Calculations on Rb2NaBiCl6 (Fm-3m) with r2SCAN+rVV10 yield a conventional cell volume (40 atoms) of 1219 Å³.

Calculations on Al8Rh2Fe (Immm) with PBEsol (remark: not the ground state) yield a conventional cell volume (Z = 2) of 317.0 Å³.

Calculations on Rb2(SH)I (P21/m) with r2SCAN+rVV10 yield a conventional cell volume (10 atoms) of 345.6 Å³ and a volume per atom of 34.56 Å³.

Calculations on Hf2CuLi3Se6 (C2/m) with r2SCAN yield a conventional cell volume (Z = 2) of 483.6 Å³.

Calculations on HfTlRbF6 (P312) with SCAN yield a conventional cell volume of 185.6 Å³ and a number of atoms in the cell of 9.

Calculations on CuSbS2 (R3m) with MACE-MPA-0 (machine-learned potential) yield a conventional cell volume (hexagonal axes) of 275.6 Å³, a number of formula units Z of 3 and a volume per atom of 22.97 Å³.

Calculations on Au3VTe4 (P-43m) with vdW-DF yield a conventional cell volume of 264.2 Å³ and a number of formula units Z of 1.

Calculations on CuAsBr4 (C2/m) with MACE-MPA-0+D3(BJ) (machine-learned potential) yield a conventional cell volume of 317.5 Å³ and a number of atoms in the cell of 12.

Calculations on G-phase Al16Ni7Ti6 with r2SCAN yield a conventional cell volume of 1616 Å³ and a number of formula units Z of 4.

With PET-OMAD-S+D3(BJ) (machine-learned potential), we obtain for Hg3Mg2Se3Te2 (R3m) a conventional cell volume (hexagonal axes, 30 atoms) of 872.4 Å³ and a volume per atom of 29.08 Å³.

With r2SCAN+rVV10, we obtain for In3Te4 (R-3m) a conventional cell volume (hexagonal axes, Z = 3) of 650.6 Å³ and a volume per atom of 30.98 Å³.

Calculations on Pb3SSeTe (C2/m) with HSE06 yield a conventional cell volume (Z = 4) of 721.9 Å³.

Calculations on Ir4ScY (F-43m) with PBEsol yield a conventional cell volume (Z = 4) of 407.7 Å³ and a volume per atom of 16.99 Å³.

With MACE-MPA-0 (machine-learned potential), we obtain for La2AuP2O (C2/m) a conventional cell volume (Z = 4) of 505.4 Å³.

With r2SCAN, we obtain for Mg7H12F2 (Cm) a conventional cell volume of 643.4 Å³, a number of atoms in the cell of 42 and a volume per atom of 15.32 Å³.

With r2SCAN, we obtain for InPd3Li (Pm-3m) a conventional cell volume (Z = 1) of 78.15 Å³.

Calculations on Hf2NaBO2 (P-3m1) with r2SCAN yield a conventional cell volume (6 atoms) of 76.68 Å³ and a volume per atom of 12.78 Å³.

With r2SCAN, we obtain for Rb2GeF4Br2 (I4/mmm) a conventional cell volume of 449.8 Å³ and a number of formula units Z of 2.

Calculations on K2TaBiO6 (P4/mmm) with PET-MAD-S 1.6 (machine-learned potential) yield a conventional cell volume of 136.5 Å³ and a number of formula units Z of 1.

Calculations on Mg2Al (Cmcm) with r2SCAN yield a conventional cell volume (12 atoms) of 240.8 Å³.

With SOGGA, we obtain for HfZrN2 (I41/amd) a conventional cell volume (16 atoms) of 183.9 Å³.

With MEAM (force field), we obtain for Co7Fe (Fmmm) a conventional cell volume of 358.0 Å³ and a number of formula units Z of 4.

Calculations on PZT 50/50 (Pb2ZrTiO6) (I4/m) with PET-OMat-S (machine-learned potential) yield a conventional cell volume of 269.1 Å³ and a number of atoms in the cell of 20.

With r2SCAN, we obtain for corundum-type titanium(III) oxide a conventional cell volume (hexagonal axes) of 309.4 Å³ and a number of atoms in the cell of 30.

With PBEsol, we obtain for Eu2H3F (P-3m1) a conventional cell volume of 73.35 Å³ and a number of atoms in the cell of 6.

With PBEsol, we obtain for TaSe4 (P4/mcc) a conventional cell volume (Z = 2) of 221.2 Å³.

With r2SCAN, we obtain for InZn10Ca (I41/amd) a conventional cell volume of 782.9 Å³ and a number of formula units Z of 4.

Calculations on Pt3Fe5 (I4/mmm) with r2SCAN yield a conventional cell volume of 216.6 Å³ and a number of formula units Z of 2.

With r2SCAN, we obtain for Ti2PTe (R3m) a conventional cell volume (hexagonal axes, Z = 3) of 220.9 Å³ and a volume per atom of 18.41 Å³.

With r2SCAN+U, we obtain for Ta2SnCoO8 (Immm) a conventional cell volume of 279.6 Å³ and a number of atoms in the cell of 24.

Calculations on SnIn3Pt3PdTi4Li3 (R3m) with r2SCAN+rVV10 yield a conventional cell volume (hexagonal axes) of 743.0 Å³ and a number of atoms in the cell of 45.

Calculations on Ga2B2N3Sb (R3m) with rev-vdW-DF2 yield a conventional cell volume (hexagonal axes) of 279.3 Å³ and a number of formula units Z of 3.